DFT results

amorphous Se₀.₅S₀.₂₈Ge₀.₁₇Ag₀.₀₅ by r2SCAN+rVV10 (remark: a learned potential made the glass) => vibrational entropy at 300 K 4.65 k_B per atom, zero-point energy 31.6 meV/atom
ZrTaNb4 (space group C2/m) by DFT (r2SCAN) => energy above hull 54 meV/atom, cohesive energy 6.51 eV/atom, states at Fermi level 1.57 per eV per atom, unenhanced Sommerfeld coefficient 22.26 mJ/(mol K²), density 9.50 g/cm³, formation energy with spin-orbit coupling 0.050 eV/atom
silicon triboride (SiB3) (space group Imma, No. 74) by DFT (r2SCAN) => vibrational entropy (50 K) 0.4 J/(mol K), vibrational entropy (100 K) 4.0 J/(mol K), vibrational entropy (200 K) 17.6 J/(mol K), vibrational entropy (298 K) 34.4 J/(mol K), vibrational entropy (600 K) 82.4 J/(mol K), vibrational entropy (1000 K) 127.6 J/(mol K)
Zr₅Ge₃ (space group P6₃/mcm, No. 193) by DFT (r2SCAN) => vibrational entropy (50 K) 16.8 J/(mol K), vibrational entropy (100 K) 76.0 J/(mol K), vibrational entropy (200 K) 181.6 J/(mol K), vibrational entropy (298 K) 253.6 J/(mol K), vibrational entropy (600 K) 388.8 J/(mol K), vibrational entropy (1000 K) 489.6 J/(mol K)
Fe₄LaSi (space group Cmmm, No. 65) by DFT (r2SCAN) => energy above hull 144 meV/atom, cohesive energy 4.67 eV/atom, states at Fermi level 0.57 per eV per atom, unenhanced Sommerfeld coefficient 8.10 mJ/(mol K²), density 6.95 g/cm³
Ti₈O₁₃ (space group C2/m, No. 12) by r2SCAN, harmonic => ratio of the lowest phonon gap's upper edge to its lower (1 if there is no gap) by r2SCAN 1, zero-point energy by r2SCAN 68.8 meV per atom, vibrational entropy at 298 K by r2SCAN 344 J/(mol K)
Cu2Mn3O8 (space group C2/m) by r2SCAN+U => isochoric heat capacity (50 K) 20 J/(mol K), isochoric heat capacity (100 K) 73 J/(mol K), isochoric heat capacity (200 K) 173 J/(mol K), isochoric heat capacity (298 K) 234 J/(mol K), isochoric heat capacity (600 K) 296 J/(mol K), isochoric heat capacity (1000 K) 313 J/(mol K)
AlCo₂Nd₂ (space group Immm, No. 71), at 10 GPa by PBEsol+DMFT => electronic heat capacity coefficient γ 11.015 mJ/(mol K²)